At the DFT (r2SCAN) level, FePd6Zn2 (space group P42/mnm) shows an E_hull of 6 meV/atom, a cohesive energy per atom of 3.95 eV/atom, a total density of states (TDOS) at E_F of 0.37 per eV per atom, a Sommerfeld parameter γ from the bare DOS at E_F of 7.74 mJ/(mol K²) and a D_calc of 10.64 g/cm^3.